DFT results

MoSTe (No. 8) by rVV10 → unit-cell volume 410.2 Å³, number of formula units Z 6
SbP (No. 12) by GGA-PBEsol → unit-cell volume 209.8 Å³, number of formula units Z 4, volume per atom 26.23 Å³
SrAlGa (No. 187) by r²SCAN → unit cell volume (3 atoms) 80.39 Å³
SrPbSO$_{6}$ (No. 149) by HSE → cell volume V (Z = 1) 120.0 Å³
LaPd$_{3}$Pt$_{2}$ (No. 65) by r²SCAN → unit cell volume (Z = 2) 221.8 Å³, volume per atom 18.48 Å³
EuPd$_{2}$PAs (No. 99) by SevenNet-l3i5 (machine-learned potential) → volume of the conventional unit cell 93.57 Å³, number of formula units Z 1
Tb$_{5}$HgSe$_{4}$ (No. 87) by r2SCAN+rVV10 → cell volume (Z = 2) 493.8 Å³, volume per atom 24.69 Å³
Ge$_{4}$SSe$_{2}$Te (No. 12) by HISS → unit cell volume 362.0 Å³, number of formula units Z 2, volume per atom 22.62 Å³
TaTi$_{3}$Ge$_{2}$ (No. 107) by vdW-DF3-opt2 → unit cell volume 191.7 Å³, number of formula units Z 2, volume per atom 15.98 Å³
Ca$_{2}$In$_{2}$O$_{5}$ (No. 15) by SevenNet-l3i5 (machine-learned potential) → unit cell volume 510.9 Å³, number of atoms in the cell 36
GeSc2Se2Te2 (I-4m2) by GGA-PBEsol → cell volume 356.6 Å³, number of formula units Z 2, volume per atom 25.47 Å³
BAl2P2As (Imm2) by r²SCAN → unit cell volume (12 atoms) 216.8 Å³
calcite-type NiCO$_{3}$ by GGA-PBEsol (remark: not the ground state) → cell volume V (hexagonal axes) 262.3 Å³, number of atoms in the cell 30
corundum-type Lu$_{2}$S$_{3}$ by r²SCAN → unit cell volume (hexagonal axes) 710.4 Å³, number of formula units Z 6, volume per atom 23.68 Å³
CdMn$_{4}$P$_{4}$S (No. 139) by MACE-MPA-0 (machine-learned potential) → unit cell volume 357.0 Å³, number of formula units Z 2, volume per atom 17.85 Å³
C$_{5}$H$_{10}$ClNO (No. 19) by r2SCAN+rVV10 → unit cell volume (72 atoms) 653.8 Å³
Co2PdNi4 (R3m) by GGA-PBEsol → unit cell volume (hexagonal axes, 21 atoms) 233.7 Å³
ZrV$_{5}$W$_{2}$ (No. 139) by HSE → unit-cell volume 235.6 Å³, number of formula units Z 2
SrPbTi2O6 (Fm-3m) by GGA-PBE → volume of the unit cell (40 atoms) 495.1 Å³
KFeSiO$_{4}$ (No. 33) by r2SCAN+U+rVV10 → unit-cell volume (28 atoms) 412.4 Å³
ZrGeSi$_{2}$O$_{8}$ (No. 44) by MACE-MPA-0 (machine-learned potential) → volume of the unit cell (24 atoms) 234.2 Å³
CrMoO4 (Cmmm) by HSE → cell volume 247.4 Å³, number of formula units Z 4, volume per atom 10.31 Å³
CdSb (No. 61) by HSE → unit cell volume (16 atoms) 470.2 Å³
ordered In$_{0.2}$Ga$_{0.8}$P$_{0.4}$Sb$_{0.6}$ (No. 119) by GGA-PBEsol → volume of the unit cell 521.7 Å³, number of atoms in the cell 20
In$_{2}$Te$_{3}$ (No. 109) by r2SCAN+rVV10 → unit cell volume (Z = 4) 809.2 Å³
KPb$_{2}$ReO$_{6}$ (No. 11) by r²SCAN → unit cell volume 412.6 Å³, number of atoms in the cell 20, volume per atom 20.63 Å³
Y$_{3}$HfO (No. 221) by SevenNet-l3i5 (machine-learned potential) → cell volume 109.6 Å³, number of atoms in the cell 5
La$_{4}$Sc (No. 166) by PET-MAD-S 1.6 (machine-learned potential) → unit cell volume (hexagonal axes, 15 atoms) 507.9 Å³, volume per atom 33.86 Å³
ScRu$_{4}$B$_{4}$ (No. 142) by r²SCAN → unit cell volume 804.2 Å³, number of atoms in the cell 72
SnSiO$_{4}$ (No. 7) by PET-MAD-S 1.6 (machine-learned potential) → unit-cell volume 207.4 Å³, number of formula units Z 2
pyrite-type SnO$_{2}$ by GGA-PBE → cell volume V (Z = 4) 138.1 Å³
ZnNi3O4 (P-3m1) by r2SCAN+U → unit cell volume 668.9 Å³, number of atoms in the cell 72